Calculations on AgSr₄LiAs₂Te₂ in Pmmn with r²SCAN+rVV10 yield a cell volume of 579.2 Å³ and a number of atoms in the cell of 20.

Calculations on CdCu in Amm2 with MACE-MPA-0 (machine-learned potential) yield a cell volume (4 atoms) of 71.32 Å³ and a volume per atom of 17.83 Å³.

Calculations on IrNbSi in P6̄2m with OFR2 yield a cell volume of 132.5 Å³ and a number of formula units Z of 3.

With PBEsol, we obtain for NiTaSi₂ in P4/mmm a cell volume (Z = 1) of 52.64 Å³ and a volume per atom of 13.16 Å³.

Calculations on MoRbCsSeS₂ in C2/m with r²SCAN+rVV10 yield a cell volume of 793.9 Å³ and a number of atoms in the cell of 24.

With r2SCAN, we obtain for Sr₅GeAs₂ in P1̄ a cell volume of 537.8 Å³ and a number of formula units Z of 2.

Calculations on ScYP₂ in P4/mmm with PET-OMAD-S (machine-learned potential) yield a cell volume of 80.69 Å³ and a number of formula units Z of 1.

With MACE-MPA-0 (machine-learned potential), we obtain for post-perovskite sodium trifluorozincate in Cmcm a cell volume (Z = 4) of 241.8 Å³.

Calculations on AgZr₄Mg in P4/mmm with r2SCAN yield a cell volume (6 atoms) of 133.8 Å³.

With PBE, we obtain for half-Heusler PtMnSb a cell volume of 241.9 Å³ and a number of atoms in the cell of 12.

Calculations on Ga₅ScN₆ in Cm with PET-OMAD-S (machine-learned potential) yield a cell volume (Z = 2) of 284.1 Å³ and a volume per atom of 11.84 Å³.

Calculations on Ga₄PBi₃ in P4̄3m with PBEsol yield a cell volume of 227.1 Å³ and a number of atoms in the cell of 8.

With r2SCAN, we obtain for AuTa₂ in P1̄ a cell volume (Z = 2) of 106.5 Å³ and a volume per atom of 17.76 Å³.

With PBEsol, we obtain for ZnPtBa₂Sb₂ in Amm2 a cell volume of 353.8 Å³ and a number of formula units Z of 2.

With HSEsol, we obtain for pseudowollastonite-type strontium metasilicate a cell volume (Z = 12) of 873.0 Å³.

Calculations on PdLiH in P4/mmm with r2SCAN yield a cell volume (3 atoms) of 29.91 Å³.

With r²SCAN+rVV10, we obtain for TiTa2C2 in R-3m a cell volume (hexagonal axes) of 184.3 Å³ and a number of atoms in the cell of 15.

With PET-OMat-S (machine-learned potential), we obtain for ZnTi₂N in R3̄m a cell volume (hexagonal axes, Z = 3) of 158.2 Å³ and a volume per atom of 13.18 Å³.

Calculations on YB₃O₆ (yttrium metaborate) in Pbcn with r²SCAN+rVV10 yield a cell volume (Z = 4) of 384.4 Å³.

Calculations on Sr₂CmTaO₆ in P2₁/c with r2SCAN yield a cell volume of 292.6 Å³ and a number of atoms in the cell of 20.

With LDA, we obtain for Pb₃HgSTe₃ in R3m a cell volume (hexagonal axes) of 914.7 Å³ and a number of atoms in the cell of 24.

Calculations on Yb2BeSi2O7 in P-421m with r2SCAN yield a cell volume of 277.2 Å³, a number of atoms in the cell of 24 and a volume per atom of 11.55 Å³.

Calculations on In₄PAs₂Sb in P4̄m2 with TPSS yield a cell volume of 240.4 Å³ and a number of formula units Z of 1.

With PBEsol, we obtain for ZnCdGeSiO6 in R3 a cell volume (hexagonal axes, 30 atoms) of 306.7 Å³.

With PBE, we obtain for SrAu2 in Imma a cell volume (Z = 4) of 305.6 Å³.

Calculations on TaTe2 in P-6m2 with r²SCAN+D3(BJ) yield a cell volume (Z = 4) of 323.6 Å³.

Calculations on YSc2SnC in P4/mmm with PBEsol yield a cell volume (Z = 1) of 97.89 Å³.

Calculations on In₁₂C₂P₃N in P1 with MACE-MPA-0 (machine-learned potential) yield a cell volume of 388.7 Å³, a number of formula units Z of 1 and a volume per atom of 21.60 Å³.

With PET-MAD-S 1.6 (machine-learned potential), we obtain for Ba₂LaCu₃O₇ (LaBCO) in Pmmm a cell volume of 178.4 Å³ and a number of formula units Z of 1.

Calculations on Ca2GeSiN4 in I-4 with HSE06 yield a cell volume of 200.5 Å³ and a number of formula units Z of 2.

Calculations on RhSbSe₃ in Pnma with vdW-DF3-opt2 yield a cell volume of 450.8 Å³, a number of formula units Z of 4 and a volume per atom of 22.54 Å³.

With MACE-MPA-0 (machine-learned potential), we obtain for SnMgLi in P6₃/mmc a cell volume of 132.4 Å³ and a number of formula units Z of 2.